V$_4$Ge$_2$C (space group Pbam) by r²SCAN => colour CIELAB (L*) 79, colour CIELAB (a*) -1, colour CIELAB (b*) 5, colour CIELAB (C*) 5
Li2PtSb (space group F-43m) by r²SCAN => colour CIELAB (L*) 51, colour CIELAB (a*) 40, colour CIELAB (b*) -8, colour CIELAB (C*) 41
TiIrPdGa (space group I$\bar{4}$m2) by r²SCAN => colour CIELAB (L*) 77, colour CIELAB (a*) 1, colour CIELAB (b*) -4, colour CIELAB (C*) 4
TaW$_4$Ir$_5$ (space group P4/mmm) by r²SCAN => colour CIELAB (L*) 80, colour CIELAB (a*) -1, colour CIELAB (b*) -1, colour CIELAB (C*) 2
Mg4Zn5 (space group I4/mmm) by r²SCAN => colour CIELAB (L*) 94, colour CIELAB (a*) -1, colour CIELAB (b*) 0.00, colour CIELAB (C*) 1
ZrCuGaAl (space group Pmmm) by r²SCAN => colour CIELAB (L*) 73, colour CIELAB (a*) 1, colour CIELAB (b*) -5, colour CIELAB (C*) 5
Sc5GeTe4 (space group I4/m) by r²SCAN => colour CIELAB (L*) 65, colour CIELAB (a*) -2, colour CIELAB (b*) 1, colour CIELAB (C*) 2
HgBiAs (space group Cmcm) by r²SCAN+rVV10 => colour CIELAB (L*) 92, colour CIELAB (a*) 0.00, colour CIELAB (b*) 2, colour CIELAB (C*) 2